DFT results

With r²SCAN, we obtain for Mg5Zn [R32] a unit cell volume (hexagonal axes, 18 atoms) of 373.9 Å³ and a volume per atom of 20.77 Å³.

Calculations on YPaFe4 [F-43m] with r²SCAN yield a unit cell volume (24 atoms) of 388.1 Å³.